First-principles data

Within HSE, interstitial Al (Al(i)) in amorphous O66.67Hf16.67Si16.67 (site-averaged) (remark: this method failed its lab check; a learned potential made the glass) is found to have an effective Hubbard correlation energy U of the defect in the +2 charge state of -0.47 eV.
Holes trapped by the film itself in amorphous Se60As40 (site-averaged) was studied in HSE (remark: this method missed its lab check; a learned potential made the glass), where its effective Hubbard correlation energy U of the defect in the +1 charge state equals -0.34 eV.